First-principles data

DFT-r2SCAN predicts that Nb2Zn [P42/mnm] has a width of the hyperbolic region of 0.00 eV and an avg. Im ε$_{inter}$ for λ from 800 to 2500 nm of 65.

r2SCAN+rVV10 predicts that RbNa$_{2}$LaCl$_{6}$ [R3, No. 146] has a nearest-neighbour bond length d(Na–Cl) of 2.72 Å, a nearest-neighbour bond length d(La–Cl) of 2.80 Å and a nearest-neighbour bond length d(Rb–Cl) of 3.17 Å.